{"compound": "C₂₂H₂₈I₂N₄Ni", "space_group": "P1̄", "method": "r2SCAN+rVV10", "electrons per atom (filled shells, N 2p)": 3.1, "band centre from the valence band top (filled shells, N 2p) [eV]": -6.54, "electrons per atom (filled shells, H 1s)": 0.7, "band centre from the valence band top (filled shells, H 1s) [eV]": -6.07, "electrons per atom (filled shells, Ni 3d)": 8.8, "band centre from the valence band top (filled shells, Ni 3d) [eV]": -0.94}
{"compound": "amorphous Al–Sc–Si–O (18 at.% Al, 11.5 at.% Sc, 8.8 at.% Si and 61.8 at.% O)", "method": "r2SCAN", "remark": "a learned potential made the glass", "formation energy [eV/atom]": -3.235}
{"compound": "RbGaSi3O8", "space_group": "P-1", "method": "r2SCAN", "elastic constant (C24) [GPa]": -15.3, "elastic constant (C25) [GPa]": -10.8, "elastic constant (C26) [GPa]": -18.4, "elastic constant (C34) [GPa]": -18.8, "elastic constant (C35) [GPa]": -12.9, "elastic constant (C36) [GPa]": -1.3}
{"compound": "IrCaGe₃", "space_group": "I4mm", "method": "r2SCAN", "electron phonon coupling lambda": 0.49, "three lowest branches share of lambda [%]": 39, "superconducting temperature [K]": 0.88, "superconducting temperature anisotropic [K]": 0.90, "superconducting temperature by McMillan's formula [K]": 1.0, "superconducting temperature by Allen and Dynes formula [K]": 1.0}
{"compound": "IrSi on InP(001)", "method": "r2SCAN with HSE06 band edges", "remark": "this method failed a lab check: a barrier's change between two contacts on one III–V crystal; this method failed a lab check: a barrier's change between two nitrides or other such compounds on Si or Ge", "electron barrier [eV]": 0.30, "hole barrier [eV]": 1.04}
{"compound": "C22H12F8N6NiO2", "space_group": "P-1", "method": "r2SCAN+rVV10", "electron density of states mass [m_e]": 12, "effective density of conduction states at 300 K [per cm³]": 9.9e+20, "distance to the next conduction band [eV]": 0.07, "hole mass [m_e]": 9.5, "hole density of states mass [m_e]": 9.9, "effective density of valence states at 300 K [per cm³]": 7.8e+20}
{"compound": "amorphous BCN:H (38 at.% B, 31 at.% C, 20 at.% N and 11 at.% H, 3.148 g/cc)", "method": "r2SCAN+rVV10", "remark": "a learned potential made the glass", "Young's modulus [GPa]": 587.075, "mean coordination": 4.060, "mean bond length [Å]": 1.556, "formation energy [eV/atom]": 0.014, "pressure [GPa]": 38.443}
{"compound": "AlZn₃Au₄Y₂", "space_group": "P4̄m2", "method": "r2SCAN", "plasma frequency [eV]": 4.97, "rms Fermi velocity [×10⁵ m/s]": 6.31, "resistivity times mean free path [×10⁻¹⁶ Ω m²]": 13.3, "lowest plasma frequency [eV]": 2.59, "highest plasma frequency [eV]": 5.80, "resistivity times mean free path along best axis [×10⁻¹⁶ Ω m²]": 9.80}
{"compound": "TiGeSi₂O₈", "space_group": "P3", "method": "PET-OMAD-S (machine-learned potential)", "remark": "without LO-TO splitting", "top optical phonon [cm⁻¹]": 1168}
{"compound": "AgCo₂Ge₄", "space_group": "R3̄m", "method": "r2SCAN", "theoretical band gap [eV]": 0.00}
{"compound": "SnGeSSe₃", "space_group": "P2₁/m", "method": "MACE-MPA-0+D3(BJ) (machine-learned potential)", "energy of formation [eV per atom]": -0.34}
{"compound": "ZnGa2Se4", "space_group": "P-42m", "system": "Zn on Ga's site", "method": "HSE06", "remark": "further charges may be stable", "transition level above valence band (0/-1) [eV]": 0.33, "transition level below conduction band (0/-1) [eV]": 1.85}
{"compound": "AgCo₂Y₂", "space_group": "Cmmm", "method": "r2SCAN", "volume [Å³ per atom]": 20.1}
{"compound": "Sn₃Pt₂", "space_group": "P6₃/mmc", "method": "r2SCAN", "density [g/cm³]": 11.48, "energy above competing phases [meV/atom]": -6, "cohesive energy [eV/atom]": 4.74, "states at Fermi level [per eV per atom]": 0.30}
{"compound": "Hg₃Zn₃S₄Te₂", "space_group": "P3m1", "method": "Stillinger-Weber (force field)", "bulk modulus [GPa]": 83}
{"compound": "AgCuInGaSe4", "space_group": "I-4", "method": "r2SCAN+rVV10", "bulk over shear modulus": 3.13, "longitudinal sound speed [km/s]": 3.96, "transverse sound speed [km/s]": 1.88, "mean sound speed [km/s]": 2.11, "Debye temperature [K]": 217, "minimum lattice thermal conductivity [W/(m K)]": 0.51}
{"compound": "TiW", "space_group": "Pmmn", "method": "r2SCAN", "elastic constant (C11) [GPa]": 329, "elastic constant (C12) [GPa]": 151, "elastic constant (C13) [GPa]": 124, "elastic constant (C22) [GPa]": 266, "elastic constant (C23) [GPa]": 131, "elastic constant (C33) [GPa]": 293}
{"compound": "SrGaSbO5", "space_group": "C2/c", "method": "r2SCAN", "density [g/cm³]": 5.54, "energy above competing phases [meV/atom]": -8, "cohesive energy [eV/atom]": 4.90}
{"compound": "L21 SnHfRu₂", "method": "r2SCAN+rVV10, corrected for spin-orbit coupling", "energy of formation [eV per atom]": -0.71}
{"compound": "MgSrBaSb₂", "space_group": "Cmc2₁", "method": "r2SCAN+rVV10", "highest phonon frequency [cm-1]": 264, "highest longitudinal phonon frequency at gamma [cm-1]": 261, "mean phonon frequency [cm-1]": 118, "Debye temperature of the mean phonon frequency [K]": 227, "widest phonon gap [cm-1]": 23, "zero point energy [meV/atom]": 22.0}
{"compound": "Cr₂MnSe₆", "space_group": "C2/m", "system": "(201̄) face, outermost layer 3 Se, subsurface MnCr₂", "method": "r2SCAN+rVV10", "outer atoms move out from slab middle (Se) [Å]": 0.02}
{"compound": "Al₂Ir₂Ca", "space_group": "P4/mbm", "method": "r2SCAN", "absorption of a small sphere in water (400 to 700 nm) [μm²/μm³]": 17, "absorption of a small sphere in water (700 to 1350 nm) [μm²/μm³]": 5.6}
{"compound": "Pd₆Ba₅", "space_group": "Cmmm", "method": "r2SCAN", "interband ε2 (3 eV)": 12, "interband ε2 (5 eV)": 4.2}
{"compound": "NiCoMnSi", "space_group": "F4̄3m", "method": "r2SCAN", "colour CIELAB (L*)": 74, "colour CIELAB (a*)": -8, "colour CIELAB (b*)": 6, "colour CIELAB (C*)": 10}
{"compound": "FeTi3V2(PO4)6", "space_group": "R3", "method": "r2SCAN+U", "electrons per atom (filled shells, P 3p)": 1.0, "band centre from the valence band top (filled shells, P 3p) [eV]": -7.81, "electrons per atom (filled shells, O 2p)": 5.0, "band centre from the valence band top (filled shells, O 2p) [eV]": -5.58}
{"compound": "ClF₅", "space_group": "Pnma", "method": "r2SCAN", "volume [Å³ per atom]": 15.4}
{"compound": "BiY₄As₂", "space_group": "Cmcm", "method": "r2SCAN+rVV10", "states at Fermi level with spin-orbit coupling [per eV per atom]": 0.51}
{"compound": "TiGe₂O₆", "space_group": "P3̄1m", "system": "in the TiSn₂O₆ lattice", "method": "r2SCAN", "theoretical smallest direct gap [eV]": 2.003}
{"compound": "NO₂F", "space_group": "P2₁/c", "method": "HSE06", "theoretical band gap [eV]": 6.47}
{"compound": "PbTlI₃", "space_group": "Cmcm", "system": "(011) face, outermost layer I, subsurface I and I", "method": "r2SCAN+rVV10", "surface energy [J/m²]": 0.21}
{"compound": "TaSc₃O₇", "space_group": "C222₁", "system": "holes", "method": "HSE06 + SOC", "Seebeck coefficient at 600 K (doping 1e+18 per cm³) [μV/K]": 738, "Seebeck coefficient at 600 K (doping 1e+19 per cm³) [μV/K]": 540, "Seebeck coefficient at 600 K (doping 1e+20 per cm³) [μV/K]": 343, "Seebeck coefficient at 600 K (doping 1e+21 per cm³) [μV/K]": 153}
{"compound": "HfAl₂Ba₃O₈", "space_group": "P3̄m1", "method": "r2SCAN", "electron mass (in the ab plane) [m_e]": 0.69, "electron mass (along c) [m_e]": 1.1}